AMSET without the carriers' screening of phonons (r2SCAN's bands fitted to HSE06's, with spin-orbit coupling) run on zircon-type YVO4 finished: n-type carrier mobility at 900 K computed with AMSET = 2 cm²/(V s), (S²σ)_max (n-type, T = 900 K, AMSET) = 2.4 μW/(cm K²), Seebeck coefficient calculated with AMSET at 900 K and an electron concentration of 10¹⁹ cm⁻³ = -434 μV K⁻¹, maximum figure of merit zT under electron doping at 900 K using an assumed lattice thermal conductivity = 0.19, AMSET electron mobility along the second-best axis at 900 K = 2 cm²/(V s), polar optical phonon scattering rate of electrons in the pure crystal at 900 K = 678.6 per ps